First-principles data

orthorhombic LaTiO3 (space group No. 62) by r²SCAN → d_NN(Ti–O) 2.01 Å, d_NN(La–O) 2.43 Å
orthorhombic ZnCrTiS4 (space group No. 74), at 300 K by r²SCAN → lattice thermal conductivity (k_L) 11 W/(m K), isotopically pure lattice thermal conductivity 12 W/(m K), κ_lat (grain size 100 nm) 5.1 W/(m K), lattice contribution to the thermal diffusivity 5.7 mm²/s, isochoric heat capacity per unit volume 2.01 MJ/(m³ K), anharmonic linewidth/frequency (heat-capacity-weighted, %) 1.2
(Y0.375In0.625)2O3 (space group No. 206), chemically disordered alloy by HSE06 → calculated energy band gap 3.5 eV
a-La2Si2O7, H_O, mean over sites by HSE06 (remark: this method failed its lab check; a learned potential made the glass) → (+/0) charge transition level above the VBM 5.08 eV, (+/0) charge transition level below the CBM 0.76 eV, (0/−) charge transition level above the VBM 3.90 eV, (0/−) charge transition level below the CBM 1.93 eV, (+/−) charge transition level above the VBM 4.49 eV, (+/−) charge transition level below the CBM 1.34 eV
PtAg (space group Pm-3m) by r²SCAN → cell volume per atom 16 Å³ per atom
orthorhombic ordered PtSn0.5Si0.5 (space group No. 59) by r²SCAN → EFG tensor eigenvalue V_zz for Sn 6.18 ×10²¹ V/m², Sn-site field-gradient asymmetry parameter 0.75, EFG tensor eigenvalue V_zz for Si -0.66 ×10²¹ V/m²
MnGa2Se3S (space group P1) by r²SCAN → bulk modulus B 40 GPa
monoclinic Sn3TeSeS (space group No. 11) by r²SCAN + SOC (remark: The undoped crystal's own electrons and holes change the coefficient by 10 μV/K or more up to 10¹⁹ per cm³ at 600 K and up to 10¹⁹ at 900 K, and the second set's often at heavier doping and lower temperature too. Those values, of which some even have their sign reversed, hang on the gap, and on giving electrons and holes the same relaxation time. r2SCAN usually makes a gap too narrow. HSE06 gives these bands a gap of 0.54 eV) → undoped σ/τ along the least conducting axis at room temperature 0.0011 ×10¹⁸ per Ω m s, undoped σ/τ along the least conducting axis at 600 K 0.13 ×10¹⁸ per Ω m s, undoped σ/τ along the least conducting axis at 900 K 0.79 ×10¹⁸ per Ω m s
trigonal YMgAu2Al2 (space group No. 164) by r²SCAN → EFG tensor eigenvalue V_zz for Al 3.07 ×10²¹ V/m², Al-site field-gradient asymmetry parameter 0.00, magnitude of C_Q(Al) 10.9 MHz, highest-frequency Al NQR line 3.26 MHz
Ca2Y2Mn2O9 (space group P321) by HSE06 (remark: the magnetic order is undecided) → site magnetic moment (max.) 2.49 μ_B, μ_0M 0.00 T, energy gain of the FM state over the most stable alternative spin configuration -4 meV per magnetic atom
Fe3MoO6 (space group P-1) by r²SCAN+U → shear modulus of elasticity 79 GPa, elastic modulus (E) 210 GPa
RbH2PO3 (space group P21/c), Sr on Rb's site, site 4e at 0.05 0.02 0.23 by DD-RSH-CAM → (+/−) charge transition level above the VBM 8.27 eV, (+/−) charge transition level below the CBM 2.93 eV
cubic NaEuRhH6 (space group No. 216) by r²SCAN → d_NN(Rh–H) 1.66 Å, d_NN(Eu–H) 2.60 Å, d_NN(Na–H) 2.60 Å
Tl2CdUBr8 (space group P2/m) by r²SCAN+U → average atomic basin volume of thallium from Bader analysis 33.6 Å³, average atomic basin volume of cadmium from Bader analysis 19.0 Å³, average atomic basin volume of uranium from Bader analysis 20.4 Å³, average atomic basin volume of bromine from Bader analysis 40.8 Å³
rhombohedral K4VBr6 (space group No. 167) by r²SCAN+U+rVV10 → EFG tensor eigenvalue V_zz for V 0.016 ×10²¹ V/m², V-site field-gradient asymmetry parameter 0.00, magnitude of C_Q(V) 0.020 MHz, highest-frequency V NQR line 0.004 MHz, EFG tensor eigenvalue V_zz for Br 11.4 ×10²¹ V/m², Br-site field-gradient asymmetry parameter 0.24
orthorhombic BaSi2O5, F_O, site 8d at 0.09 0.04 0.76 by r²SCAN with HSE06 band edges → (+/−) charge transition level above the VBM 5.04 eV, (+/−) charge transition level below the CBM 1.56 eV
BaInSn (space group P63/mmc) by r²SCAN → d_NN(In–Sn) 2.96 Å, d_NN(Ba–In) 3.44 Å, d_NN(Ba–Sn) 3.63 Å
monoclinic RhPd3Sb2 (space group No. 12) by r²SCAN → total DOS at the Fermi energy calculated with SOC 0.60 per eV per atom
monoclinic KEuGeS4 (space group No. 4) by r²SCAN+rVV10 → CIE 1976 lightness 43, CIELAB red-green coordinate a* 2, color parameter b* -6, C* 6
cubic ZnS by a thermal average over PBEsol's bands (fitted to HSE06's, with spin-orbit coupling) → hole conductivity effective mass (HSE06 bands) 0.876 m₀
orthorhombic Sc2Co3Ga5 (space group No. 72) by r²SCAN → cell volume per atom 15 Å³ per atom
triclinic C11H11BrN2O2S (space group No. 2) by r²SCAN+rVV10 shifted to the HSE06 gap → principal refractive index at 589 nm (36° from b) 1.64, principal refractive index at 589 nm (axis inclined 5° to c) 1.93, real part of the refractive index at 589 nm with the electric field 42° off the a axis 2.02
monoclinic Cr2ZrS4 (space group No. 12), spins alternating (100) planes by vdW-DF2 (remark: doubtful: it includes the strain energy of another functional's geometry) → E − E(FM start) 43.87 meV per Cr atom
tetragonal Pt7SnP2 (space group No. 139) by r²SCAN → reflectance at 450 nm 51 %, reflectance at 550 nm 55 %, reflectance at 633 nm 59 %, reflectance at 650 nm 60 %